First-principles data

Compound	Symmetry	System	Theory	Remark	Result
GeTe(110) (Fm-3m)/Ca3BiN(110) (Pm-3m)	-	-	r2SCAN+rVV10	-	work of separation 0.726 J/m²; shortest distance across 2.95 Å; interface dipole 2.58 eV
Y2CuZn3Ga4	No. 115	-	r2SCAN meta-GGA	metallic, and in good metals electrons carry most of the heat	bulk over shear modulus 2.04; longitudinal sound speed 4.70 km/s; transverse sound speed 2.56 km/s; mean sound speed 2.85 km/s; Debye temperature 326 K; minimum lattice thermal conductivity 0.81 W/(m K)
Sr2CaPd7B2	No. 166	-	r2SCAN meta-GGA	-	states at the Fermi level 0.18 per eV per atom
AgSnTeO6	C2/c	at 300 K	r2SCAN meta-GGA	-	lattice thermal conductivity within one 100 nm grain (a) 6.4 W/(m K); lattice thermal conductivity within one 100 nm grain (b) 5.3 W/(m K); lattice thermal conductivity within one 100 nm grain (c) 2.5 W/(m K)
Sn3Te2Se	P-3m1	119Sn Mössbauer spectrum	r2SCAN+rVV10	-	mean isomer shift against CaSnO3 or SnO2 3.55 mm/s
NdSb5O12	No. 166	-	r2SCAN meta-GGA	-	distance to the next valence band 0.06 eV
K2Co(SeO4)2·2H2O	No. 2	-	HSE06 hybrid DFT	-	calculated least direct gap 4.62 eV
Sc3Zn2Al	P4/mmm	-	r2SCAN meta-GGA	-	electrons per atom (filled shells, Sc 3d) 2.1; band centre from the Fermi level (filled shells, Sc 3d) -1.63 eV; electrons per atom (filled shells, Zn 3d) 9.9; band centre from the Fermi level (filled shells, Zn 3d) -7.27 eV; electrons per atom (filled shells, Al 3p) 2.6; band centre from the Fermi level (filled shells, Al 3p) -2.45 eV
Fe8Co	No. 139	-	r2SCAN meta-GGA	-	plasma frequency 5.69 eV; rms Fermi velocity 4.40 ×10⁵ m/s; resistivity times mean free path 9.06 ×10⁻¹⁶ Ω m²; lowest plasma frequency 5.60 eV; highest plasma frequency 5.87 eV; resistivity times mean free path along best axis 7.03 ×10⁻¹⁶ Ω m²
Y6NiIr5	No. 65	-	r2SCAN meta-GGA	-	net spin moment (with spin-orbit coupling) 0.72 μB per formula unit
Cu3Sn	No. 139	-	DFT-LDA	-	lowest optical phonon at the zone centre (negative if imaginary) 109.9 cm⁻¹
CdZnTe2(100) (P-4m2) [zincblende (110)]/CaF2(110) (Fm-3m) heterostructure	-	-	r2SCAN+rVV10 with HSE06 band edges	-	valence offset (film less substrate) 4.62 eV; conduction offset (film less substrate) -3.34 eV